GGA-PBEsol gives Ge7Si9 (space group #6) a volume of the conventional unit cell of 340.4 Å³ and a number of formula units Z of 1.
GGA-PBEsol predicts that Y3Au2Ga (space group P4/mmm) has a cell volume (6 atoms) of 133.6 Å³ and a volume per atom of 22.26 Å³.